Formula  Symmetry  Functional  Result
Ba5Bi3Cl  I4/mcm, no. 140  r2SCAN+rVV10  electron occupation of the 3p subshell per chlorine atom 5.8; occupied Cl 3p band center relative to the valence band maximum -5.79 eV
beta-AgI  P6_3mc, no. 186  r2SCAN+rVV10  electron occupation of the 4d subshell per silver atom 9.9; occupied Ag 4d band center relative to the valence band maximum -3.12 eV; electron occupation of the 5p subshell per iodine atom 5.5; occupied I 5p band center relative to the valence band maximum -2.68 eV
Tl3Pu2Br8  C2/m, no. 12  r2SCAN+U  electron occupation of the 4p subshell per bromine atom 5.3; DOS-weighted average of E − E_F over occupied Br 4p states -4.25 eV
Tl3Cu3V2S8  C2, no. 5  r2SCAN meta-GGA  electron occupation of the 6s subshell per thallium atom 1.9; occupied Tl 6s band center relative to the valence band maximum -4.60 eV; electron occupation of the 6p subshell per thallium atom 0.8; electron occupation of the 3d subshell per copper atom 9.6; occupied Cu 3d band center relative to the valence band maximum -2.41 eV; electron occupation of the 3d subshell per vanadium atom 3.8
Ni6SbTe2  I4mm, no. 107  r2SCAN meta-GGA  electron occupation of the 3d subshell per nickel atom 8.9; DOS-weighted average of E − E_F over occupied Ni 3d states -1.95 eV; electron occupation of the 5s subshell per antimony atom 1.6; DOS-weighted average of E − E_F over occupied Sb 5s states -11.19 eV; electron occupation of the 5p subshell per antimony atom 3.6; DOS-weighted average of E − E_F over occupied Sb 5p states -5.35 eV
Ba2CuRhO6  C2/m, no. 12  r2SCAN meta-GGA  electron occupation of the 5p subshell per barium atom 5.9; DOS-weighted average of E − E_F over occupied Ba 5p states -11.05 eV; electron occupation of the 3d subshell per copper atom 9.0; DOS-weighted average of E − E_F over occupied Cu 3d states -3.43 eV; electron occupation of the 4d subshell per rhodium atom 6.7; DOS-weighted average of E − E_F over occupied Rh 4d states -4.60 eV
CoInTiSe3  P2_1/m, no. 11  r2SCAN meta-GGA  electron occupation of the 3d subshell per cobalt atom 7.7; occupied Co 3d band center relative to the valence band maximum -2.37 eV; electron occupation of the 5s subshell per indium atom 1.8; occupied In 5s band center relative to the valence band maximum -3.50 eV; electron occupation of the 5p subshell per indium atom 1.1; electron occupation of the 3d subshell per titanium atom 2.8
PbCdZnO4  Imma, no. 74  r2SCAN meta-GGA  electron occupation of the 3d subshell per zinc atom 9.9; occupied Zn 3d band center relative to the valence band maximum -4.69 eV; electron occupation of the 2p subshell per oxygen atom 5.1; occupied O 2p band center relative to the valence band maximum -2.42 eV
PtSeS  P3m1, no. 156  r2SCAN+rVV10  electron occupation of the 5d subshell per platinum atom 8.3; occupied Pt 5d band center relative to the valence band maximum -4.54 eV; electron occupation of the 4p subshell per selenium atom 4.2; occupied Se 4p band center relative to the valence band maximum -4.04 eV; electron occupation of the 3p subshell per sulfur atom 4.4; occupied S 3p band center relative to the valence band maximum -4.00 eV
SrAgF6  P-1, no. 2  r2SCAN meta-GGA  electron occupation of the 4d subshell per silver atom 8.6; occupied Ag 4d band center relative to the valence band maximum -4.88 eV; electron occupation of the 2p subshell per fluorine atom 5.6; occupied F 2p band center relative to the valence band maximum -2.54 eV
Sr2GeSe2S2  P2_1/m, no. 11  r2SCAN+rVV10  electron occupation of the 4s subshell per germanium atom 1.2; occupied Ge 4s band center relative to the valence band maximum -9.99 eV; electron occupation of the 4p subshell per germanium atom 2.3; electron occupation of the 4p subshell per selenium atom 4.9; occupied Se 4p band center relative to the valence band maximum -1.78 eV; electron occupation of the 3p subshell per sulfur atom 5.0
Cd3TeSe2  Fdd2, no. 43  r2SCAN+rVV10  electron occupation of the 4p subshell per selenium atom 5.2; occupied Se 4p band center relative to the valence band maximum -2.21 eV
Ba3AgTl2  Cmmm  r2SCAN meta-GGA  electron occupation of the 5p subshell per barium atom 6.0; DOS-weighted average of E − E_F over occupied Ba 5p states -14.31 eV; electron occupation of the 4d subshell per silver atom 9.9; DOS-weighted average of E − E_F over occupied Ag 4d states -4.81 eV; electron occupation of the 6s subshell per thallium atom 1.7; DOS-weighted average of E − E_F over occupied Tl 6s states -6.36 eV
La3Sc2  R-3m, no. 166  r2SCAN meta-GGA  electron occupation of the 5d subshell per lanthanum atom 2.5; DOS-weighted average of E − E_F over occupied La 5d states -1.09 eV; electron occupation of the 4f subshell per lanthanum atom 0.1; DOS-weighted average of E − E_F over occupied La 4f states -0.66 eV; electron occupation of the 3d subshell per scandium atom 1.6; DOS-weighted average of E − E_F over occupied Sc 3d states -0.77 eV
MgCu14Ga  Amm2, no. 38  r2SCAN meta-GGA  electron occupation of the 3d subshell per copper atom 9.8; DOS-weighted average of E − E_F over occupied Cu 3d states -3.10 eV; electron occupation of the 4s subshell per gallium atom 1.4; DOS-weighted average of E − E_F over occupied Ga 4s states -7.26 eV; electron occupation of the 4p subshell per gallium atom 3.1; DOS-weighted average of E − E_F over occupied Ga 4p states -4.01 eV
HfVPd14  P4/mmm  r2SCAN meta-GGA  electron occupation of the 5d subshell per hafnium atom 2.7; DOS-weighted average of E − E_F over occupied Hf 5d states -3.34 eV; electron occupation of the 3d subshell per vanadium atom 3.6; DOS-weighted average of E − E_F over occupied V 3d states -1.95 eV; electron occupation of the 4d subshell per palladium atom 9.3; DOS-weighted average of E − E_F over occupied Pd 4d states -2.72 eV
Ac4Ti4O11  Pm, no. 6  r2SCAN+U  electron occupation of the 2p subshell per oxygen atom 4.8; occupied O 2p band center relative to the valence band maximum -5.70 eV
Sn4As3Se  Cmmm, no. 65  r2SCAN+rVV10  electron occupation of the 5s subshell per tin atom 1.6; DOS-weighted average of E − E_F over occupied Sn 5s states -6.65 eV; electron occupation of the 5p subshell per tin atom 2.0; electron occupation of the 4s subshell per arsenic atom 1.7; DOS-weighted average of E − E_F over occupied As 4s states -10.93 eV; electron occupation of the 4p subshell per arsenic atom 3.6
La6NiAg  I4/mmm, no. 139  r2SCAN meta-GGA  electron occupation of the 5d subshell per lanthanum atom 2.3; DOS-weighted average of E − E_F over occupied La 5d states -1.14 eV; electron occupation of the 4f subshell per lanthanum atom 0.1; DOS-weighted average of E − E_F over occupied La 4f states -0.85 eV; electron occupation of the 3d subshell per nickel atom 8.8; DOS-weighted average of E − E_F over occupied Ni 3d states -1.58 eV
CaCu3Mn2Ru2O12  C2/m, no. 12  r2SCAN+U  electron occupation of the 3d subshell per copper atom 9.2; DOS-weighted average of E − E_F over occupied Cu 3d states -4.35 eV; electron occupation of the 3d subshell per manganese atom 4.9; DOS-weighted average of E − E_F over occupied Mn 3d states -4.49 eV; electron occupation of the 4d subshell per ruthenium atom 5.7; DOS-weighted average of E − E_F over occupied Ru 4d states -4.54 eV
Ni2Pd  I4/mmm, no. 139  r2SCAN meta-GGA  electron occupation of the 3d subshell per nickel atom 8.8; DOS-weighted average of E − E_F over occupied Ni 3d states -2.11 eV; electron occupation of the 4d subshell per palladium atom 9.3; DOS-weighted average of E − E_F over occupied Pd 4d states -3.24 eV
Bi2CuSbO6  P2_1/c, no. 14  r2SCAN meta-GGA  electron occupation of the 5s subshell per antimony atom 0.7; occupied Sb 5s band center relative to the valence band maximum -9.41 eV; electron occupation of the 5p subshell per antimony atom 1.1; occupied Sb 5p band center relative to the valence band maximum -6.25 eV; electron occupation of the 2p subshell per oxygen atom 5.0; occupied O 2p band center relative to the valence band maximum -4.11 eV
Cs4Rb2SbAs  P-6m2, no. 187  r2SCAN+rVV10  electron occupation of the 5p subshell per cesium atom 6.0; occupied Cs 5p band center relative to the valence band maximum -10.02 eV; electron occupation of the 4p subshell per rubidium atom 6.0; occupied Rb 4p band center relative to the valence band maximum -12.35 eV; electron occupation of the 5s subshell per antimony atom 1.8; occupied Sb 5s band center relative to the valence band maximum -7.28 eV
ScCo6Ga6  Immm, no. 71  r2SCAN meta-GGA  electron occupation of the 3d subshell per scandium atom 2.0; DOS-weighted average of E − E_F over occupied Sc 3d states -2.30 eV; electron occupation of the 3d subshell per cobalt atom 7.8; DOS-weighted average of E − E_F over occupied Co 3d states -2.74 eV; electron occupation of the 4s subshell per gallium atom 1.2; DOS-weighted average of E − E_F over occupied Ga 4s states -6.93 eV